First-principles data

Within r2SCAN+rVV10, orthorhombic InGaN2(010) [wurtzite (10-10)] with a fergusonite GdNbO4(010) overlayer is found to have an interface separation energy of 1.74 J/m², a shortest nearest-neighbour distance across the interface of 2.14 Å and an interface dipole (ID) of 0.00 eV.

Within r2SCAN+rVV10, cubic SrO(100) with a fluorite-type PrH2(110) overlayer (remark: this method failed a lab check: work of separation) is found to have an interface separation energy of 0.812 J/m².

Within r2SCAN+rVV10, monoclinic Bi2Se3O10(100) with a cubic ZnS(110) overlayer is found to have an interface separation energy of 0.35 J/m², a shortest nearest-neighbour distance across the interface of 2.09 Å and an interface dipole (ID) of -0.33 eV.

cubic GaAs(110) with a Pu2C3-type Y2C3(110) overlayer was studied in r2SCAN+rVV10 (remark: this method failed a lab check: work of separation), where its interface separation energy equals 1.89 J/m².

Within r2SCAN+rVV10, Fm-3m TaC(100) on Pnma CaSc2O4(001) (remark: this method failed a lab check: work of separation) is found to have an interface separation energy of 1.61 J/m².

fcc Ag(100) with a monoclinic Pd5B2(100) overlayer, fit 4 was studied in r2SCAN+rVV10, where its interface separation energy equals 2.49 J/m², its shortest nearest-neighbour distance across the interface equals 2.58 Å and its contact potential difference equals 0.257 eV.

Within r2SCAN+rVV10, hexagonal K3Sb(0001) with a fcc Pt(111) overlayer (remark: this method failed a lab check: work of separation) is found to have an interface separation energy of 1.42 J/m².

P-4m2 HgCdTe2(100) [zincblende (110)] on P2/c MgWO4(11-1), fit 4 was studied in r2SCAN+rVV10, where its interface separation energy equals 0.330 J/m², its shortest nearest-neighbour distance across the interface equals 2.30 Å and its interface dipole (ID) equals -0.100 eV.

orthorhombic BaGeO3(001) with a fcc Pd(100) overlayer, fit 2 was studied in r2SCAN+rVV10 (remark: this method failed a lab check: work of separation), where its interface separation energy equals 0.993 J/m².

Within r2SCAN+rVV10, AgMg(110) deposited on V-terminated V2AlC(0001) (211 MAX type) is found to have a work of interfacial separation per unit area of 3.09 J/m², a W_ad (capped at 2γ_metal) of 2.18 J/m², a θ_c of 0 ° and an interfacial spacing d of 2.37 Å.

orthorhombic SrCaGe(101) with a tetragonal CsAgO(101) overlayer was studied in r2SCAN+rVV10, where its interface separation energy equals 0.65 J/m², its shortest nearest-neighbour distance across the interface equals 2.32 Å and its interface dipole (ID) equals -2.02 eV.

Within r2SCAN+rVV10, Co(0001) deposited on HfO2(001) (tetragonal zirconia structure) (remark: this method failed a lab check: a work of adhesion's change between two substrates) is found to have a work of interfacial separation per unit area of 1.32 J/m², a W_ad (capped at 2γ_metal) of 1.32 J/m² and a θ_c of 119 °.

Within r2SCAN+rVV10, Pm-3m LaPd3(110) on Im-3m Na(110), fit 4 is found to have an interface separation energy of 1.65 J/m², a shortest nearest-neighbour distance across the interface of 2.85 Å and a contact potential difference of 1.29 eV.

CuZn(110) deposited on BN(110) (zinc blende structure) was studied in r2SCAN+rVV10 (remark: this method failed its lab check), where its work of interfacial separation per unit area equals 0.88 J/m², its W_ad (capped at 2γ_metal) equals 0.88 J/m² and its θ_c equals 117 °.

tetragonal Ba2ZrO4(001) with a cubic RhSi(100) overlayer was studied in r2SCAN+rVV10 (remark: this method failed a lab check: work of separation), where its interface separation energy equals 1.00 J/m².

Within r2SCAN+rVV10, P63/mmc Er(10-10) on R32 Ni3S2(10-11) is found to have an interface separation energy of 3.27 J/m², a shortest nearest-neighbour distance across the interface of 2.56 Å and a contact potential difference of -1.14 eV.

rhombohedral LaCuO2(01-12) with a trigonal La2O2Se(01-11) overlayer was studied in r2SCAN+rVV10, where its interface separation energy equals 0.938 J/m², its shortest nearest-neighbour distance across the interface equals 2.45 Å and its interface dipole (ID) equals 0.590 eV.

Within r2SCAN+rVV10, cubic Fe(110) with a cubic V3Sn(110) overlayer is found to have an interface separation energy of 5.58 J/m², a shortest nearest-neighbour distance across the interface of 2.26 Å and a contact potential difference of -1.19 eV.

hexagonal WSe2(0001) with a rhombohedral Ge4As2Te7(0001) overlayer was studied in r2SCAN+rVV10, where its interface separation energy equals 0.276 J/m², its shortest nearest-neighbour distance across the interface equals 3.62 Å and its interface dipole (ID) equals 0.0373 eV.

orthorhombic CaCl2(010) with a D03 LaMg3(110) overlayer was studied in r2SCAN+rVV10 (remark: this method failed a lab check: work of separation), where its interface separation energy equals 0.52 J/m².

Pm-3m BaZrO3(110) on Pnma CaZrO3(001) was studied in r2SCAN+rVV10, where its interface separation energy equals 2.94 J/m², its shortest nearest-neighbour distance across the interface equals 2.09 Å and its interface dipole (ID) equals 0.501 eV.

orthorhombic YF3(010) with a perovskite Ti3AlC(100) overlayer was studied in r2SCAN+rVV10 (remark: this method failed a lab check: work of separation), where its interface separation energy equals 0.798 J/m².

Within r2SCAN+rVV10, orthorhombic BaSiO3(001) with a cubic NaF(100) overlayer is found to have an interface separation energy of 0.415 J/m², a shortest nearest-neighbour distance across the interface of 2.36 Å and an interface dipole (ID) of -0.0967 eV.

orthorhombic Rh2O3(100) with a hexagonal Tc(10-11) overlayer was studied in r2SCAN+rVV10 (remark: this method failed a lab check: work of separation), where its interface separation energy equals 3.88 J/m².

chalcopyrite CuAlTe2(110) with a cubic NaBr(110) overlayer was studied in r2SCAN+rVV10, where its interface separation energy equals 0.576 J/m², its shortest nearest-neighbour distance across the interface equals 2.48 Å and its interface dipole (ID) equals -1.53 eV.

P-6m2 WC(10-10) on P63mc InN(10-10) was studied in r2SCAN+rVV10 (remark: this method failed a lab check: work of separation), where its interface separation energy equals 2.35 J/m².

Within r2SCAN+rVV10, rhombohedral GeSb2Te4(0001) with a rhombohedral Ga2O3(0001) overlayer is found to have an interface separation energy of 0.438 J/m², a shortest nearest-neighbour distance across the interface of 2.89 Å and an interface dipole (ID) of 0.906 eV.

Within r2SCAN+rVV10, rhombohedral Bi2Te3(0001) with a trigonal SrMg2As2(0001) overlayer is found to have an interface separation energy of 0.46 J/m² and a shortest nearest-neighbour distance across the interface of 2.97 Å.

rhombohedral SrCN2(11-20) with an α-V2C(010) overlayer was studied in r2SCAN+rVV10 (remark: this method failed a lab check: work of separation), where its interface separation energy equals 1.60 J/m².

hexagonal SrAg5(10-10) with an orthorhombic HfTe5(010) overlayer was studied in r2SCAN+rVV10, where its interface separation energy equals 0.958 J/m², its shortest nearest-neighbour distance across the interface equals 2.59 Å and its contact potential difference equals 1.34 eV.

orthorhombic CrSBr(001) with a cubic CaO(100) overlayer was studied in r2SCAN+rVV10, where its interface separation energy equals 0.292 J/m², its shortest nearest-neighbour distance across the interface equals 3.27 Å and its interface dipole (ID) equals -1.05 eV.

Within r2SCAN+rVV10, cubic NiAl(110) with an orthorhombic Ti6Ge5(011) overlayer is found to have an interface separation energy of 2.91 J/m², a shortest nearest-neighbour distance across the interface of 2.30 Å and a contact potential difference of -1.11 eV.